Simulation summary

| Formula | Symmetry | Theory | Calculated excess of the least direct gap over the band gap by DD-RSH-CAM [eV] |
|---|---|---|---|
| Hf4Zn4Cd2Ba7O21 | #119 | DD-RSH-CAM with spin-orbit coupling | 0.09 |